Calculated properties

InGaSbN in P4/nmm by PET-MAD-S 1.6 (machine-learned potential) (remark: doubtful: it relaxed to a cell whose proportions differ from the given one's by over 8%) → volume of the conventional unit cell (8 atoms) 156.4 Å³
rhombohedral Ti<sub>4</sub>VN<sub>5</sub> in #166 by PET-OMat-S (machine-learned potential) → unit cell volume (hexagonal axes) 283.2 Å³, number of atoms in the cell 30
triclinic Ba<sub>3</sub>Pt<sub>4</sub>Bi<sub>4</sub> in #2 by r2SCAN+rVV10 → unit-cell volume 317.6 Å³, number of atoms in the cell 11, volume per atom 28.87 Å³
cubic Cd<sub>3</sub>ZnS<sub>4</sub> in #215 by Stillinger-Weber (force field) → conventional cell volume 188.3 Å³, number of formula units Z 1, volume per atom 23.54 Å³